Simulation summary

Task: estimate the r²SCAN result for Sc3RhIn3Ge2 (space group P-62m, No. 189).
Answer: unit cell volume (Z = 1) 178.2 Å³